First-principles data

A F dopant on an O site in La2MgPtO6 (space group P21/c, no. 14) (site 4e at 0.34 0.21 0.04) was studied in r2SCAN with HSE06 band edges, where its emission width at 300 K (hole capture at charge 0) equals 0.67 eV.
Within rev-vdW-DF2, Hf25Te52 (space group P-3, no. 147) is found to have a calculated band gap of 0.00 eV.
Within r²SCAN, MgNiIn5 (space group P4/mmm, no. 123) is found to have a permittivity at 633 nm (ε1) of -24 and a permittivity at 633 nm (ε2) of 26.
Na3Cu26 (space group Cmcm) was studied in r2SCAN+rVV10, where its volume equals 13.9 Å³ per atom.
Within r2SCAN+U, a random alloy of LuNi0.75Cr0.25O3 (space group P21/c, no. 14) is found to have a formation energy of -2.66 eV per atom.
Within r²SCAN, a dilute Ga solute in SrIn4 (space group I4/mmm, no. 139) (remark: it replaces In) is found to have a heat of solution at saturation of 0.09 eV and a change of volume of -10.7 Å³ per solute atom.
Within r²SCAN, La2Si2O7 (space group P21/c) is found to have an energy above hull of 57 meV/atom, a cohesive energy of 6.80 eV/atom and a density of 4.64 g/cm³. Experimentally, La2Si2O7 (monoclinic, P21/c) has a density of 4.85 g/cm³.
Mg2Pt2Al3 (space group C2/m, no. 12) was studied in r²SCAN, where its nearest neighbours (Pt–Al) equals 2.50 Å and its nearest neighbours (Mg–Pt) equals 2.70 Å.
Within r2SCAN+rVV10, C12H20N2O2S (space group P21, no. 4) is found to have a volume of 9.1 Å³ per atom.
Within MS0, Pb2ZnS2Se (space group Cmc21, no. 36) (on the lattice of Cd2ZnS2Se) is found to have a calculated smallest direct gap of 1.081 eV.
Within r2SCAN+rVV10, C6H5Cl3Se (space group P-1, no. 2) is found to have an elastic constant (C11) of 25.7 GPa, an elastic constant (C12) of 11.3 GPa, an elastic constant (C13) of 3.8 GPa, an elastic constant (C22) of 19.9 GPa, an elastic constant (C23) of 9.3 GPa and an elastic constant (C33) of 22.7 GPa.
Rb2Bi2O5 (space group P1, no. 1) was studied in r²SCAN, where its energy above hull equals 29 meV/atom, its cohesive energy equals 3.58 eV/atom, its density equals 5.93 g/cm³ and its formation energy with spin-orbit coupling equals -1.234 eV/atom.